Calculated properties

formula & space group & method & result \\
\hline
Cu2Hg3S4 & C2/c & r²SCAN & cell volume V (Z = 4) 775.8 Å³; volume per atom 21.55 Å³ \\
NbTi2C2N & P3m1 & SCAN & cell volume V 61.90 Å³; number of formula units Z 1; volume per atom 10.32 Å³ \\
tetragonal ZnRu & P4/nmm & r²SCAN & cell volume V (4 atoms) 54.00 Å³ \\
orthorhombic AgSrAsO₄ & Cmcm & GGA-PBEsol & cell volume V 419.1 Å³; number of formula units Z 4 \\